DFT results

With HSE06 hybrid DFT, we obtain for monoclinic ZrMg5 in P2/m an average volume per atom of 22.3 Å3/atom.
Calculations on rhombohedral tetratin triphosphide in R-3m with r2SCAN meta-GGA yield a phonon energy ħω below which 50% of the resistivity ρ(77 K) arises of 11 meV.
Calculations on 3C-germanium carbide with HSE06 hybrid DFT yield a calculated E_g (direct) of 4.54 eV.
With r2SCAN meta-GGA, we obtain for orthorhombic La2RhAl in Amm2 a number of 5d electrons per lanthanum atom in filled states of 2.2, a barycentre of the filled part of the La 5d band referenced to the Fermi energy of -1.69 eV, a number of 4f electrons per lanthanum atom in filled states of 0.2, a barycentre of the filled part of the La 4f band referenced to the Fermi energy of -1.54 eV, a number of 4d electrons per rhodium atom in filled states of 8.4 and a barycentre of the filled part of the Rh 4d band referenced to the Fermi energy of -2.53 eV.
Calculations on monoclinic Sc4BiSbTe2 in P2/m with r²SCAN+rVV10 yield an enthalpy of formation of -1.17 eV/atom.
Calculations on rhombohedral K3AgMgCl6 in R-3m with r²SCAN+rVV10 yield a basal-plane hole effective mass of 22 m0 and a hole effective mass along c of 5.1 m0.
Calculations on cubic trichromium silicide in Fm-3m with MACE-MPA-0 (machine-learned potential) yield a compression modulus of 211 GPa.
With HSE06 hybrid DFT, we obtain for monoclinic Ag2P2O7 in C2/c a high-frequency dielectric constant of 4.04, a refractive index n of 2.01, a linear birefringence of 0.214, a sub-gap reflectivity R of 0.112 and an α_e of 17.8 Å³ per formula unit.
With DFT-LDA, we obtain for trigonal SrCaAu2In2 in P-3m1 (remark: doubtful: it includes the strain energy of another functional's geometry) an enthalpy of formation of -0.67 eV/atom.
With r²SCAN+rVV10, we obtain for cubic Ba4TiP4 in P-43n (at a temperature of 300 K) a frequency at 50% cumulative lattice thermal conductivity of 27 1/cm and a frequency at 90% cumulative lattice thermal conductivity of 44 1/cm.
With r²SCAN+rVV10, we obtain for NaGa(NH2)4 in P21/c an energy above the hull (EAH) of 1 meV/atom, a cohesion energy of 3.44 eV/atom and a density of 1.95 g/cm3.
Calculations on 1L SnS2/Ca2N with r²SCAN+rVV10 (remark: the sheet didn't stay whole) yield a W_ad (unrelaxed) of 2.770 J m-2, a height of the monolayer above the substrate surface of 2.197 Å, a contact work function of 3.602 eV and a change in E_vac after adding the 2D layer of 1.447 eV.
With r2SCAN meta-GGA, we obtain for orthorhombic K2Cd2(SO4)3 in P212121 an average net Bader charge per K atom of 0.90 e, an average net Bader charge per Cd atom of 1.50 e, an average net Bader charge per S atom of 4.08 e and an average net Bader charge per O atom of -1.42 e.
Calculations on holes in CuC3N3H4Br in P-1 with HSE06+SOC (remark: The holes are so heavy that they may hop rather than move in bands, which the calculation assumes) yield a Seebeck coefficient S at T = 900 K and doping concentration 1e+18 cm⁻³ of 797 uV/K, a Seebeck coefficient S at T = 900 K and doping concentration 1e+19 cm⁻³ of 599 uV/K, a Seebeck coefficient S at T = 900 K and doping concentration 1e+20 cm⁻³ of 400 uV/K and a Seebeck coefficient S at T = 900 K and doping concentration 1e+21 cm⁻³ of 200 uV/K.
Calculations on orthorhombic Y3Rh4Ge4 in Immm with r2SCAN meta-GGA yield an unscreened free-carrier plasma energy ħω_p of 3.12 eV, a smallest principal Drude plasma energy ħω_p of 2.28 eV, an energy of the lowest-lying plasmon of 16.94 eV, a quasi-static Q_LSPR (−ε_1/ε_2) at 633 nm of 0.04, a percentage of solar radiation absorbed by an opaque slab of 46 % and a visible transmittance T_vis at a film thickness of 10 nm of 30 %.
Calculations on P on In's site in In2AsP in P-4m2 with DD-RSH-CAM (remark: further charges may be stable) yield a (+1/+2) charge transition level above the VBM of 0.79 eV and a (+1/+2) charge transition level below the CBM of 0.13 eV.
Calculations on monoclinic Ba3Si2P4 in C2/c with r²SCAN+rVV10 yield an effective mass of electrons of 0.44 m0.
With DFT-LDA, we obtain for orthorhombic LiHgBi in Cmcm a calculated electronic band gap of 0.00 eV.
With r2SCAN meta-GGA, we obtain for orthorhombic Pd8Ga2Te in Immm a N(E_F) including spin-orbit coupling of 0.38 per eV per atom.
With r2SCAN meta-GGA, we obtain for orthorhombic Rb5NbO4F2 in Amm2 a NN Nb–O separation of 1.86 Å, a NN Rb–O separation of 2.73 Å and a NN Rb–F separation of 2.74 Å.
With DFT (PBEsol), we obtain for tetragonal Rb2AuH5 in I4mm (+2.4% (001) biaxial strain) a lowest Γ-point phonon frequency excluding acoustic modes (imaginary reported as negative) of 59.07 1/cm.
With r²SCAN+rVV10, we obtain for Os(0001) on Mo-ended Mo3Si(001) (A15 structure) a work of separation of 4.14 J m-2, an adhesion energy W_ad (capped at twice the metal's surface energy) of 4.14 J m-2, a wetting angle θ of 82 deg and an interfacial spacing d of 1.80 Å.
With r²SCAN+rVV10, we obtain for amorphous In74W18Zn8 oxide (remark: a learned potential made the glass) a dielectric constant (electronic part) of 4.33 and a relative permittivity ε_r (static) of 19.0.
With HSE06 hybrid DFT, we obtain for orthorhombic TaIrCu in Cmcm a lowest Γ-point phonon frequency excluding acoustic modes (imaginary reported as negative) of 58.23 1/cm.